Simulation summary

r²SCAN run on Zr2RhCu (#225) finished: volumetric mass density = 8.26 g/cm^3, cohesive energy of the solid = 5.63 eV atom⁻¹, N(EF) = 0.87 per eV per atom
r2SCAN+rVV10 run on Ba2MnS3 (#62) finished: volumetric mass density = 4.39 g/cm^3, signed distance to the hull of all other phases (positive above) = -14 meV per atom, cohesive energy of the solid = 4.90 eV atom⁻¹